Computed values

When zirconium substituting for calcium (ZrCa) in CaNi3Al2 (P6/mmm) (on 1 of 6 sublattice sites) is calculated with vdW-DF3-opt2 (remark: doubtful: it includes the strain energy of another functional's geometry), the energy of substitution is 0.06 eV.
We ran r2SCAN on a ScRhGe(0001) slab (P-62m) (Sc3Ge termination above Rh3Ge2) and found that its work function is 3.62 eV.